Calculations on hexagonal SnGe (space group P6_3mc) with LAK yield a unit cell volume of 122.6 Å³ and a number of formula units Z of 2.